DFT results

Within PBEsol, zincblende beryllium sulphide (+3% biaxial strain in the (001) plane, other dimensions held) (remark: without LO-TO splitting) is found to have a highest zone-center phonon of 532 cm-1.
the zirconium iron nitride Zr4Fe2N (Fd-3m) was studied in r2SCAN (remark: without LO-TO splitting), where its highest zone-center phonon equals 507 cm-1.
the vanadium tungsten chromium nitride V4WCr3N4 (Amm2) was studied in PBEsol (remark: without LO-TO splitting), where its highest zone-center phonon equals 679 cm-1.
Cd1 Cl1 I1 O2 Pb1 Sr1 (Cm) was studied in r2SCAN (remark: without LO-TO splitting), where its highest zone-center phonon equals 511 cm-1.
Within LDA, As1 Ga3 In1 P1 Sb2 (Pmm2) (-1% uniaxial strain along [001]) (remark: without LO-TO splitting) is found to have a highest zone-center phonon of 318 cm-1.
Within r2SCAN+D3(BJ), C5H11NO2 (P21/c) (remark: without LO-TO splitting) is found to have a highest zone-center phonon of 3575 cm-1.
TiRhCoZn intermetallic (F-43m) (at 20 GPa) was studied in PBEsol (remark: without LO-TO splitting), where its highest zone-center phonon equals 291 cm-1.
Within HSE06, Mg2 Mo1 O8 Sc2 W1 (C2/m) (at 15 GPa) (remark: not the ground state; without LO-TO splitting) is found to have a highest zone-center phonon of 735 cm-1.
Within PBEsol, MgHgZn2Te4 (P-4m2) (remark: without LO-TO splitting) is found to have a highest zone-center phonon of 280 cm-1.
the sodium indium selenide NaInSe2 (I-42d) was studied in PBEsol (remark: without LO-TO splitting), where its highest zone-center phonon equals 216 cm-1.
rock-salt YSe (Fm-3m) was studied in r2SCAN (remark: without LO-TO splitting), where its highest zone-center phonon equals 206 cm-1.
Within PBEsol, Cs2 I4 Se1 (I4/mmm) (+3% biaxial strain in the (001) plane, other dimensions held) (remark: without LO-TO splitting) is found to have a highest zone-center phonon of 150 cm-1.
C1 Si7 (Amm2) was studied in HSEsol (remark: without LO-TO splitting), where its highest zone-center phonon equals 660 cm-1.
CdI2-type magnesium iodide was studied in r2SCAN+rVV10 (remark: without LO-TO splitting), where its highest zone-center phonon equals 264 cm-1.
N3 Na1 Si2 (Cmc21) was studied in r2SCAN (remark: without LO-TO splitting), where its highest zone-center phonon equals 1120 cm-1.
TiTcPtAl (F-43m) was studied in vdW-DF2 (remark: without LO-TO splitting), where its highest zone-center phonon equals 285 cm-1.